According to r2SCAN, HfLuN2 in P4/mmm, #123 has a shear modulus G of 180 GPa and a Young's modulus of 430 GPa.

At the r2SCAN+rVV10 level, MgO8Ru2 in P1, #1 shows a shear modulus G of 6.6 GPa, a Young's modulus of 17.3 GPa, a Poisson's ratio of 0.31, a crystal density of 3.29 g/cm3, a bulk modulus −V(∂P/∂V) of 11.8 GPa and an elastic anisotropy index Aᵁ of 16.

At the r2SCAN level, Lu4Os7Ge6 in Im-3m shows a shear modulus G of 94.7 GPa, a Young's modulus of 243 GPa, a Poisson's ratio of 0.28, a crystal density of 14.6 g/cm3, a bulk modulus −V(∂P/∂V) of 188 GPa and an elastic anisotropy index Aᵁ of 0.02.

At the r2SCAN level, Ba3LaPd3Si20 in Pm-3n shows a shear modulus G of 37 GPa and a Young's modulus of 97 GPa.

At the r2SCAN level, HgNd2O4 in C2/m, #12 shows a shear modulus G of 45 GPa and a Young's modulus of 119 GPa.

According to r2SCAN, CNiY in P42/mmc, #131 has a shear modulus G of 64 GPa and a Young's modulus of 167 GPa.

At the r2SCAN level, Hf3MnN8Sc3 in R-3m, #166 shows a shear modulus G of 166 GPa, a Young's modulus of 399 GPa, a Poisson's ratio of 0.20, a crystal density of 7.93 g/cm3, a bulk modulus −V(∂P/∂V) of 225 GPa and an elastic anisotropy index Aᵁ of 0.06.

According to r2SCAN, Au2BiGa in Pmmn, #59 has a shear modulus G of 16.4 GPa, a Young's modulus of 46.4 GPa, a Poisson's ratio of 0.41, a crystal density of 12.6 g/cm3 and a bulk modulus −V(∂P/∂V) of 85.5 GPa.

According to r2SCAN+rVV10, La2PdSb2 in P63mc, #186 has a shear modulus G of 33.5 GPa, a Young's modulus of 87.1 GPa, a Poisson's ratio of 0.30, a crystal density of 7.18 g/cm3, a bulk modulus −V(∂P/∂V) of 70.8 GPa and an elastic anisotropy index Aᵁ of 0.34.

At the r2SCAN+rVV10 level, tin sesquisulfide in P21/m, #11 shows a shear modulus G of 16.7 GPa, a Young's modulus of 42.9 GPa, a Poisson's ratio of 0.28, a crystal density of 4.58 g/cm3, a bulk modulus −V(∂P/∂V) of 22.9 GPa and an elastic anisotropy index Aᵁ of 5.8. As measured, Sn2S3 (ottemannite, Pnma) has a density of 4.806 g/cm³ (calculated from X-ray cell).

At the r2SCAN level, CuMg4 in I4/m, #87 shows a shear modulus G of 23 GPa and a Young's modulus of 60 GPa.

According to r2SCAN, LiMg3Rh2 in Fd-3m, #227 has a shear modulus G of 41 GPa and a Young's modulus of 105 GPa.